First-principles data

compound  symmetry  case  method  remark  paramagnetic-state electron thermal conductivity at 600 K from dynamical mean-field theory [W/mK]
O6Rh2V  No. 136  double counting: following, bands: r2scan, kelvin: 600  r²SCAN+DMFT at 600 K  with mostly assumed scattering  3.1